## CsS8Sc5 (C2/m)
r2SCAN results
rms displacement along one axis at 0 K (Cs): 0.052 Å
rms displacement along one axis at 0 K (Sc): 0.047 Å
rms displacement along one axis at 0 K (S): 0.051 Å

## AgBaLaO3 (P21/m)
r2SCAN results
rms displacement along one axis at 0 K (Ag): 0.048 Å
rms displacement along one axis at 0 K (Ba): 0.042 Å
rms displacement along one axis at 0 K (La): 0.035 Å
rms displacement along one axis at 0 K (O): 0.063 Å

## Ca2O8SrV2 (R-3)
r2SCAN results
rms displacement along one axis at 0 K (Sr): 0.049 Å
rms displacement along one axis at 0 K (Ca): 0.050 Å
rms displacement along one axis at 0 K (V): 0.039 Å
rms displacement along one axis at 0 K (O): 0.063 Å

## IrO12Y6 (R-3)
r2SCAN results
rms displacement along one axis at 0 K (Y): 0.035 Å
rms displacement along one axis at 0 K (Ir): 0.025 Å
rms displacement along one axis at 0 K (O): 0.055 Å

## BaMgSe2 (Pnma)
r²SCAN+rVV10 results
rms displacement along one axis at 0 K (Ba): 0.040 Å
rms displacement along one axis at 0 K (Mg): 0.064 Å
rms displacement along one axis at 0 K (Se): 0.045 Å

## Cs2TiGe3O9 (P63/m)
r2SCAN results
rms displacement along one axis at 0 K (Cs): 0.044 Å
rms displacement along one axis at 0 K (Ti): 0.040 Å
rms displacement along one axis at 0 K (Ge): 0.036 Å
rms displacement along one axis at 0 K (O): 0.063 Å

## Mg14NiO16Zn (Pmmm)
r²SCAN+U results
rms displacement along one axis at 0 K (Mg): 0.047 Å
rms displacement along one axis at 0 K (Zn): 0.039 Å
rms displacement along one axis at 0 K (Ni): 0.037 Å
rms displacement along one axis at 0 K (O): 0.051 Å

## Ba2ClN (R-3m)
r²SCAN+rVV10 results
rms displacement along one axis at 0 K (Ba): 0.040 Å
rms displacement along one axis at 0 K (N): 0.079 Å
rms displacement along one axis at 0 K (Cl): 0.063 Å

## KS2Sm (R-3m)
r²SCAN+rVV10 results
rms displacement along one axis at 0 K (K): 0.060 Å
rms displacement along one axis at 0 K (Sm): 0.035 Å
rms displacement along one axis at 0 K (S): 0.052 Å

## CaGaGeNSr (P21/m)
r2SCAN results
rms displacement along one axis at 0 K (Sr): 0.043 Å
rms displacement along one axis at 0 K (Ca): 0.050 Å
rms displacement along one axis at 0 K (Ga): 0.042 Å
rms displacement along one axis at 0 K (Ge): 0.045 Å
rms displacement along one axis at 0 K (N): 0.063 Å

## AsCdSbSn (I212121)
r²SCAN+rVV10 results
rms displacement along one axis at 0 K (Cd): 0.048 Å
rms displacement along one axis at 0 K (Sn): 0.041 Å
rms displacement along one axis at 0 K (Sb): 0.041 Å
rms displacement along one axis at 0 K (As): 0.045 Å

## Ba4LuO12Re2 (R-3m)
r2SCAN results
rms displacement along one axis at 0 K (Ba): 0.038 Å
rms displacement along one axis at 0 K (Lu): 0.028 Å
rms displacement along one axis at 0 K (Re): 0.026 Å
rms displacement along one axis at 0 K (O): 0.061 Å

## In2MoO8Sb (Cmmm)
r²SCAN+U results
rms displacement along one axis at 0 K (In): 0.032 Å
rms displacement along one axis at 0 K (Mo): 0.031 Å
rms displacement along one axis at 0 K (Sb): 0.029 Å
rms displacement along one axis at 0 K (O): 0.054 Å

## Co4Se8Sn (F-43m)
r2SCAN results
rms displacement along one axis at 0 K (Co): 0.040 Å
rms displacement along one axis at 0 K (Sn): 0.036 Å
rms displacement along one axis at 0 K (Se): 0.040 Å

## BaBrSb (P21/m)
r²SCAN+rVV10 results
rms displacement along one axis at 0 K (Ba): 0.040 Å
rms displacement along one axis at 0 K (Sb): 0.041 Å
rms displacement along one axis at 0 K (Br): 0.050 Å

## Ba5Nb4O15 (P-3m1)
r2SCAN results
rms displacement along one axis at 0 K (Ba): 0.036 Å
rms displacement along one axis at 0 K (Nb): 0.032 Å
rms displacement along one axis at 0 K (O): 0.060 Å

## cesium hexafluoromanganate(IV) (Cs2MnF6) (Fm-3m)
r²SCAN+U results
rms displacement along one axis at 0 K (Cs): 0.049 Å
rms displacement along one axis at 0 K (Mn): 0.047 Å
rms displacement along one axis at 0 K (F): 0.073 Å

## CaFMgO4V (C2/c)
r2SCAN results
rms displacement along one axis at 0 K (Ca): 0.056 Å
rms displacement along one axis at 0 K (Mg): 0.051 Å
rms displacement along one axis at 0 K (V): 0.038 Å
rms displacement along one axis at 0 K (O): 0.061 Å
rms displacement along one axis at 0 K (F): 0.059 Å

## Ba2CuO8P2 (C2/m)
r2SCAN results
rms displacement along one axis at 0 K (Ba): 0.037 Å
rms displacement along one axis at 0 K (Cu): 0.041 Å
rms displacement along one axis at 0 K (P): 0.042 Å
rms displacement along one axis at 0 K (O): 0.061 Å

## pyrochlore terbium stannate
r2SCAN results
rms displacement along one axis at 0 K (Tb): 0.032 Å
rms displacement along one axis at 0 K (Sn): 0.028 Å
rms displacement along one axis at 0 K (O): 0.054 Å

## BaAg6O4 (Pnna)
r2SCAN results
rms displacement along one axis at 0 K (Ag): 0.050 Å
rms displacement along one axis at 0 K (Ba): 0.040 Å
rms displacement along one axis at 0 K (O): 0.064 Å

## melilite-type strontium magnesium disilicate
r2SCAN results
rms displacement along one axis at 0 K (Sr): 0.041 Å
rms displacement along one axis at 0 K (Mg): 0.050 Å
rms displacement along one axis at 0 K (Si): 0.042 Å
rms displacement along one axis at 0 K (O): 0.059 Å

## Ba3LaS4 (P2/c)
r²SCAN+rVV10 results
rms displacement along one axis at 0 K (Ba): 0.039 Å
rms displacement along one axis at 0 K (La): 0.037 Å
rms displacement along one axis at 0 K (S): 0.054 Å

## F6Ni2Zn (P42/mnm)
r²SCAN+U results
rms displacement along one axis at 0 K (Zn): 0.041 Å
rms displacement along one axis at 0 K (Ni): 0.040 Å
rms displacement along one axis at 0 K (F): 0.061 Å